Formula; Symmetry; Functional; Mean Bader basin volume V_Bader of C [Å3]; Mean Bader basin volume V_Bader of H [Å3]; Mean Bader basin volume V_Bader of S [Å3]
C6H6S5; P2_1/c, #14; r²SCAN+rVV10; 9.5; 6.4; 24.9